First-principles data

intermetallic Ti<sub>3</sub>MoGa<sub>2</sub> (P4/mmm) was studied in DFT-r2SCAN, where its volume equals 15.7 Å³/atom.
intermetallic Rh<sub>5</sub>Cu (C2/m) was studied in DFT-PBEsol, where its density of states within about 0.2 eV of the Fermi level equals 1.573 states/eV per atom, its shear modulus (Hill average) equals 127.2 GPa, its Young's modulus (Hill average) equals 329.6 GPa, its Poisson's ratio (Hill average) equals 0.296, its longitudinal speed of sound in a polycrystal equals 6.025 km/s and its transverse speed of sound in a polycrystal equals 3.244 km/s.
Within DFT-r2SCAN, Mg<sub>2</sub>OS (Pmmn) (at T = 600 K) is found to have a median speed (heat carriers along the best direction) of 3.6 km/s and a median lifetime (heat carriers along the best direction) of 0.85 ps.
B2 TiOs (Pm-3m) was studied in PBEsol+SOC, where its electron phonon coupling lambda equals 0.10, its three lowest branches share of lambda equals 35 %, its superconducting temperature equals 0.00 K, its superconducting temperature anisotropic equals 0.00 K, its Sommerfeld coefficient with phonon enhancement equals 0.98 mJ/(K² mol of formula units) and its states of both spins at Fermi level equals 0.19 per eV per atom. As measured, TiOs (Pm-3m) has a superconducting temperature of 0.46 K (B2).
Within r²SCAN+rVV10, C6H14Cl2FeNO5 (P-1) is found to have a largest spin moment within a sphere of 3.86 μB.
Zr4CSb2As (P-3m1) was studied in DFT-r2SCAN, where its electrons per atom (filled shells, Zr 4d) equals 3.1, its electrons per atom (filled shells, C 2p) equals 3.3, its band centre from the Fermi level (filled shells, C 2p) equals -2.79 eV, its electrons per atom (filled shells, Sb 5s) equals 1.5, its band centre from the Fermi level (filled shells, Sb 5s) equals -9.57 eV and its electrons per atom (filled shells, Sb 5p) equals 3.6.
Within r²SCAN+rVV10, C<sub>22</sub>H<sub>24</sub>La<sub>2</sub>O<sub>16</sub> (P-1) is found to have a mean Bader charge (La) of 2.32 e, a mean Bader charge (H) of 0.25 e, a mean Bader charge (C) of 0.45 e and a mean Bader charge (O) of -1.29 e.
Within DFT-r2SCAN, the Mössbauer hyperfine parameters of 121Sb in magnesium ruthenium antimonide MgRu<sub>2</sub>Sb (Fm-3m) is found to have an isomer shift against InSb (Sb) of 4.20 mm/s and a quadrupole coupling (Sb) of 0.00 mm/s.
Within DFT-HSE06, a Hg<sub>2</sub>Zn<sub>3</sub>Se<sub>4</sub>Te(010) slab (Imm2) (4.2 Å slab) is found to have a surface electron affinity of 3.52 eV.
A Cl substitutional on Se (Cl<sub>Se</sub>) (site 2 of 3) in palladium nickel selenide Pd<sub>3</sub>NiSe<sub>8</sub> (C2/m) (1 out of 24) was studied in OFR2 (remark: doubtful: it includes the strain energy of another functional's geometry), where its substitution energy equals -0.20 eV.
Within DFT-r2SCAN, the lutetium silicide LuSi (Cmcm) is found to have a permittivity at 633 nm (ε1) of 8.8 and a permittivity at 633 nm (ε2) of 12.
Within r²SCAN with HSE06's shift, a-B<sub>0.44</sub>Al<sub>0.33</sub>Ge<sub>0.23</sub>O<sub>1.615</sub> (remark: a learned potential made the glass) is found to have a theoretical Tauc gap of 5.197 eV and a refractive index at 633 nm of 1.598.